First-principles data

C7H16ClNO4 in P2_1 by r²SCAN+rVV10 -> field gradient Vzz (N) 2.31 ×10²¹ V/m², field gradient's asymmetry (N) 0.98, quadrupole coupling size (N) 1.14 MHz, highest NQR line (N) 1.14 MHz, field gradient Vzz (Cl) -2.96 ×10²¹ V/m², field gradient's asymmetry (Cl) 0.81
TcK2I2Cl4 in C2/m by r²SCAN+rVV10 -> field gradient Vzz (K) -0.29 ×10²¹ V/m², field gradient's asymmetry (K) 0.99, quadrupole coupling size (K) 0.416 MHz, highest NQR line (K) 0.240 MHz, field gradient Vzz (Tc) 3.74 ×10²¹ V/m², field gradient's asymmetry (Tc) 0.02